compound; space group; system; functional; remark; E_vac − E_F [eV]; experiment
(110) Mn1 O12 V5 surface; C2; O-terminated, with MnO beneath; r²SCAN; -; 4.8; -
(103) Fe3 Mn1 V4 surface; P4/mmm; -; r²SCAN; -; 4.3; -
(112) Pb1 Se2 surface; I4/mcm; -; r2SCAN+rVV10; -; 4.5; -
TaRu3; R-3m; (10-11) surface, ending in 2 Ru over 2 Ru and TaRu; r²SCAN; -; 4.5; -
(111) Co1 Ga1 Mn1 Rh1 surface; F4̄3m; terminated by a half-occupied layer of Co, with Ga beneath; r²SCAN; -; 4.3; -
(100) FeSi-type ZrSb surface; -; -; r²SCAN; -; 4.1; -
(100) As1 Ba1 Cu1 surface; I4₁md; 6.6 Å thick layer; rev-vdW-DF2; -; 3.4; -
(123) alpha-La₃Al₁₁ surface; -; terminated by 2 Al, with Al beneath; r²SCAN; -; 3.8; -
(331) fcc La surface; -; -; r²SCAN; -; 2.9; La (P63/mmc): work function 3.4 eV (polycrystal, preferred literature value)
(110) NaCl-type NdBi surface; -; NdBi-terminated, with NdBi beneath; r2SCAN+rVV10; -; 3.8; -
(101) Al4 Hf1 Ti2 surface; I4/mmm; 8.3 Å thick layer; PBEsol; -; 4.4; -
(103) Cu2 Mg1 Sn1 Te4 surface; I4̄; Cu-terminated, with Te and Mg beneath; r2SCAN+rVV10; -; 5.2; -
(112) Al4 Ni1 Zn1 surface; I4₁/amd; spin-paired calculation; r²SCAN; -; 4.3; -
Ni3Sn; Pmmn; (001) surface, no spin; r²SCAN; -; 4.7; -
Gd4MgRh; F-43m; (100) surface, ending in 2 Mg over Gd and 4 Gd; r²SCAN; -; 3.4; -
Nb1 Se1 Te1; -; two-dimensional crystal, 2L, parallel, top-layer Se over bottom-layer Nb; r2SCAN+D3(BJ); doubtful; 5.2; -
(110) Al1 Os2 Ti1 surface; P4/mmm; -; r²SCAN; -; 4.9; -
Ba3InN; Pm-3m; (210) surface; r²SCAN; -; 2.3; -
(110) Al2 Ga1 Y6 surface; Immm; terminated by 2 Ga, with Y beneath; r²SCAN; -; 3.7; -
(001) Ba1 Ge2 Mg2 surface; I4/mmm; terminated by a half-occupied layer of Ba, with Ge beneath; r²SCAN; -; 2.4; -
(0001) In3 Se2 surface; R3̄m; -; r2SCAN+rVV10; -; 4.2; -
Sr2Rh4GaSb3; P-4m2; (100) surface, ending in SrRh2Sb2 over SrRh2GaSb; r²SCAN; -; 3.9; -
(021) B33 TiNi surface; Cmcm; Ni-terminated, with Ti beneath; r²SCAN; -; 4.6; -
FeCo2Al3; P4/mmm; (103) surface, ending in FeCo2Al3 over FeCo2Al3; r²SCAN; -; 4.7; -
(001) B3 Mo5 surface; I4/mcm; -; r²SCAN; -; 4.5; -
(001) alpha-MoSi₂ surface; I4/mmm; Si-terminated, with Mo beneath; r²SCAN; -; 4.6; MoSi2 (I4/mmm): work function 4.5 eV (approximate mid-value of reported values)
(011̄) Ir2 Sr13 surface; P1̄; -; r²SCAN; -; 2.6; -
Fe5Ir; Cmmm; (001) surface, ending in 3 Fe over Fe2Ir; r²SCAN; -; 4.8; -
Sc2PtSn; P4/mmm; (110) surface, 6.9 Å film; vdW-DF; -; 3.4; -
(100) P1 Rh2 surface; Fm3̄m; terminated by a half-occupied layer of P, with 2 Rh beneath; r²SCAN; -; 4.9; -
(110) Mg1 Mo1 Zr2 surface; P4/mmm; 9.6 Å thick layer; HSE12s; -; 4.1; -
(110) Ag1 V1 Zr1 surface; P4/nmm; 8.6 Å thick layer; HSE06; -; 3.9; -